DFT results

crystal, space group, functional, result
Ga2Al5P4As3, R3m, MGGAC, m_e* 0.35 m_0
MgV6O15, Cm, HSE06, computed bandgap E_g for a single spin orientation 3.61 eV